r²SCAN+rVV10 with HSE06 band edges run on tetragonal Ba2TiSi2O8(100)/rhombohedral Ga2O3(0001) junction finished: ΔEv (Ba2TiSi2O8 relative to Ga2O3) = -0.35 eV, ΔEc (Ba2TiSi2O8 relative to Ga2O3) = 0.88 eV
r²SCAN+rVV10 with HSE06 band edges run on F-43m LiAlGe(110) on R-3c NdAlO3(11-20) (remark: 4f levels left out) finished: ΔEv (LiAlGe relative to NdAlO3) = 4.49 eV, ΔEc (LiAlGe relative to NdAlO3) = -0.860 eV
r²SCAN+rVV10 with HSE06 band edges run on hexagonal InGaO3(0001)/hexagonal MoS2(0001) junction finished: ΔEv (InGaO3 relative to MoS2) = -3.79 eV, ΔEc (InGaO3 relative to MoS2) = -1.94 eV
r²SCAN+rVV10 with HSE06 band edges run on I4/mmm BaO2(001) on I-4 ZnGa2S4(100) finished: ΔEv (BaO2 relative to ZnGa2S4) = 1.96 eV, ΔEc (BaO2 relative to ZnGa2S4) = 2.24 eV
r²SCAN+rVV10 with HSE06 band edges run on Pmc21 ScAlN2(010) [wurtzite (10-10)] on P-1 HfZrO4(001) [baddeleyite (001)] finished: ΔEv (ScAlN2 relative to HfZrO4) = 1.85 eV, ΔEc (ScAlN2 relative to HfZrO4) = 0.691 eV
r²SCAN+rVV10 with HSE06 band edges run on P-3m1 Ba5Nb4O15(0001) on P42/ncm AuBr(001) finished: ΔEv (Ba5Nb4O15 relative to AuBr) = -0.51 eV, ΔEc (Ba5Nb4O15 relative to AuBr) = 1.09 eV
r²SCAN+rVV10 with HSE06 band edges run on rhombohedral NaBiO3(0001)/orthorhombic perovskite YScO3(110) junction finished: ΔEv (NaBiO3 relative to YScO3) = -1.89 eV, ΔEc (NaBiO3 relative to YScO3) = -5.56 eV
r²SCAN+rVV10 with HSE06 band edges run on cubic SrS(100)/polar orthorhombic ZrO2(110) junction finished: ΔEv (SrS relative to ZrO2) = 1.39 eV, ΔEc (SrS relative to ZrO2) = -0.70 eV
r²SCAN+rVV10 with HSE06 band edges run on cubic InP(110)/tetragonal LaCuOS(102) junction finished: ΔEv (InP relative to LaCuOS) = 0.11 eV, ΔEc (InP relative to LaCuOS) = -1.37 eV
r²SCAN+rVV10 with HSE06 band edges run on tetragonal ZnSnAs2(110)/cubic CdS(110) junction (remark: not checked against measurements) finished: ΔEv (ZnSnAs2 relative to CdS) = 1.43 eV, ΔEc (ZnSnAs2 relative to CdS) = -0.04 eV
r²SCAN+rVV10 with HSE06 band edges run on cubic SrO(100)/tetragonal SnO2(100) junction finished: ΔEv (SrO relative to SnO2) = 2.78 eV, ΔEc (SrO relative to SnO2) = 4.70 eV
r²SCAN+rVV10 with HSE06 band edges run on cubic SrS(100)/tetragonal LuVO4(110) junction finished: ΔEv (SrS relative to LuVO4) = 3.13 eV, ΔEc (SrS relative to LuVO4) = 2.13 eV